DFT results

r2SCANh run on Sr7Ag7CuHg(AsO4)8 (space group Cm) finished: computed electronic band gap E_g with SOC included = 1.42 eV, mass density = 5.57 g/cm3, energy above the convex hull of competing phases = 53 meV atom⁻¹
r²SCAN run on Zn5AgNi4 (space group P4/mmm, No. 123) finished: Ni 3d orbital occupancy per atom = 9.1, occupied Ni 3d band centre relative to E_F = -1.85 eV, Ag 4d orbital occupancy per atom = 9.9, occupied Ag 4d band centre relative to E_F = -5.44 eV, Zn 3d orbital occupancy per atom = 10, occupied Zn 3d band centre relative to E_F = -7.54 eV